crystal	space group	theory	result
RuAgZn	#129	r2SCAN	unit cell volume (Z = 2) 88.74 Å³
spinel CdCr2O4	Fd-3m	AM05	unit cell volume 628.3 Å³; number of atoms in the cell 56
W2S3Te	#10	r2SCAN+D3(BJ)	volume of the unit cell 237.4 Å³; number of formula units Z 2
MgTiCu2	#225	TM	volume of the unit cell (16 atoms) 226.9 Å³
MnAlN2	#122	r2SCANh	cell volume V (Z = 4) 175.5 Å³
Fe2CoRu	Fm-3m	r2SCAN	unit cell volume (Z = 4) 198.4 Å³
Ga2SbBi	#99	PBE+D3(BJ)	conventional cell volume 99.35 Å³; number of formula units Z 1
SrMg2Sb2	#139	PET-MAD-S 1.6 (machine-learned potential)	volume of the conventional unit cell 292.1 Å³; number of formula units Z 2
CaLa2Zn6	#191	r2SCAN	conventional cell volume (Z = 1) 201.8 Å³; volume per atom 22.42 Å³
I-AuBr	I41/amd	MACE-MPA-0+D3(BJ) (machine-learned potential)	cell volume (16 atoms) 458.2 Å³
AgCu2Co	#187	PBEsol	volume of the conventional unit cell (4 atoms) 50.51 Å³
In2GaSb3	#156	LDA	volume of the unit cell (6 atoms) 190.6 Å³; volume per atom 31.77 Å³
lead zirconate titanate 50/50 (Pb2ZrTiO6)	#123	PBE	cell volume V 135.6 Å³; number of atoms in the cell 10
Sc3SnC	#221	LDA	unit cell volume 87.67 Å³; number of atoms in the cell 5; volume per atom 17.53 Å³
Ni4Ga2AlSi4P	#111	revTPSS	unit cell volume 161.4 Å³; number of formula units Z 1; volume per atom 13.45 Å³
Sc3B2N4	#71	r2SCAN	cell volume 179.6 Å³; number of formula units Z 2
BaS2O7	Imm2	HSE06	unit cell volume (20 atoms) 354.0 Å³
Ca2Ag3Ga	R-3m	PBEsol	unit cell volume (hexagonal axes) 373.4 Å³; number of atoms in the cell 18
In3GaSe4	#121	PET-OMat-S (machine-learned potential)	unit cell volume 446.7 Å³; number of formula units Z 2
AgCuAl2	#186	PBEsol	volume of the conventional unit cell 121.1 Å³; number of formula units Z 2
PdNiGe	#156	PBE	cell volume V 85.20 Å³; number of atoms in the cell 6; volume per atom 14.20 Å³
hcp Fe	P63/mmc	PBEsol	cell volume V 19.63 Å³; number of atoms in the cell 2
La3Ga2Ge4	#12	PBEsol	volume of the conventional unit cell 411.9 Å³; number of atoms in the cell 18; volume per atom 22.88 Å³
FeAsCl	#31	PBEsol	volume of the conventional unit cell (6 atoms) 94.34 Å³; volume per atom 15.72 Å³
RbK3N4F2	#8	PBEsol	volume of the unit cell 376.3 Å³; number of formula units Z 2
ytterbium dodecaboride (YbB12)	#225	r2SCAN+rVV10	unit cell volume (Z = 4) 414.4 Å³
BaSrCaH4Cl2	#107	r2SCAN	unit-cell volume (Z = 2) 338.6 Å³
ferric oxychloride (FeOCl)	#59	r2SCAN	volume of the unit cell (Z = 2) 101.3 Å³
CaMg2F6	#12	r2SCAN	conventional cell volume 234.9 Å³; number of formula units Z 2
bismuth telluride chloride (BiTeCl)	#186	PBE+D3	unit-cell volume (Z = 2) 201.1 Å³
Ag2CdSiTe4	#82	r2SCAN+rVV10	volume of the conventional unit cell 496.3 Å³; number of formula units Z 2; volume per atom 31.02 Å³
KRbLaBiSe4	P2/m	r2SCAN+D3(BJ)-ATM	cell volume 256.1 Å³; number of formula units Z 1